a-Hf0.52Ta0.48O2.24 / r2SCAN (remark: a learned potential made the glass) / static k value 20.644
a-In0.5Ga0.26Zn0.15Sn0.09O1.47 / r2SCAN (remark: a learned potential made the glass) / static k value 15.573
amorphous hafnium lanthanum oxynitride (La/(Hf+La) = 0.49, N/(N+O) = 0.11) / r2SCAN (remark: a learned potential made the glass) / static k value 22.812
amorphous Ge25Se46S29 / r2SCAN (remark: a learned potential made the glass) / static k value 6.873